Simulation summary

rutile SnO2, point defect La(Sn) by DFT-HSE06 (remark: further charges may be stable) => emission width at 300 K (electron capture at charge 0) 0.71 eV